First-principles data

[HSE06] monoclinic Ba2BiSbO6: electronic part of the relative permittivity (εel) = 4.65, RI = 2.16, birefringence = 0.024, below-gap reflectance = 0.134, electronic part of the polarisability (αel) = 20.6 Å³ per formula unit
[r2SCAN+U and HSE06] Na3TiCl6 (space group P21/c): electronic part of the relative permittivity (εel) = 2.82, ionic contribution to the dielectric constant = 6.36, RI = 1.68, birefringence = 0.017, below-gap reflectance = 0.064, electronic part of the polarisability (αel) = 20.7 Å³ per formula unit
[HSE06] grumiplucite (Bi2HgS4): electronic part of the relative permittivity (εel) = 9.46, RI = 3.08, birefringence = 0.290, below-gap reflectance = 0.259, electronic part of the polarisability (αel) = 31.3 Å³ per formula unit
[HSE06] hexagonal RbGe3NbO9 (space group P-6c2): electronic part of the relative permittivity (εel) = 2.99, RI = 1.73, birefringence = 0.081, below-gap reflectance = 0.072, electronic part of the polarisability (αel) = 21.1 Å³ per formula unit
[HSE06] monoclinic GaMoO3 (space group C2/c): electronic part of the relative permittivity (εel) = 4.12, RI = 2.03, birefringence = 0.120, below-gap reflectance = 0.116, electronic part of the polarisability (αel) = 7.91 Å³ per formula unit
[r2SCAN] trigonal strontium borophosphate (SrBPO5) (space group P3121): electronic part of the relative permittivity (εel) = 2.72, ionic contribution to the dielectric constant = 5.35, RI = 1.65, birefringence = 0.019, below-gap reflectance = 0.060, electronic part of the polarisability (αel) = 8.07 Å³ per formula unit
[HSE06] cubic Ca3Mo2Si3O12 (space group Ia-3d): electronic part of the relative permittivity (εel) = 3.45, RI = 1.86, birefringence = 0.000, below-gap reflectance = 0.090, electronic part of the polarisability (αel) = 24.9 Å³ per formula unit
[r2SCAN and r2SCAN+rVV10] Ag2Al2Te3Se (space group C2): electronic part of the relative permittivity (εel) = 7.27, ionic contribution to the dielectric constant = 1.97, RI = 2.70, birefringence = 0.043, below-gap reflectance = 0.211, electronic part of the polarisability (αel) = 37.0 Å³ per formula unit
[r2SCAN] NaSO2 (space group P2/c): electronic part of the relative permittivity (εel) = 2.84, ionic contribution to the dielectric constant = 3.30, RI = 1.68, birefringence = 0.306, below-gap reflectance = 0.065, electronic part of the polarisability (αel) = 5.36 Å³ per formula unit
[r2SCAN] rhombohedral gold oxychloride (AuOCl) (space group R-3): electronic part of the relative permittivity (εel) = 5.72, ionic contribution to the dielectric constant = 0.89, RI = 2.39, birefringence = 0.199, below-gap reflectance = 0.168, electronic part of the polarisability (αel) = 8.51 Å³ per formula unit
[HSE06] triclinic Sc4Hf3O12 (space group P-1): electronic part of the relative permittivity (εel) = 4.15, RI = 2.04, birefringence = 0.027, below-gap reflectance = 0.117, electronic part of the polarisability (αel) = 27.0 Å³ per formula unit
[r2SCAN] tetragonal ordered Ge0.75Si0.25S2 (space group I-4): electronic part of the relative permittivity (εel) = 4.59, lowest optical phonon frequency at Γ = 35 1/cm, ω_max(Γ) with LO–TO splitting = 574 1/cm, largest principal static dielectric constant = 6.2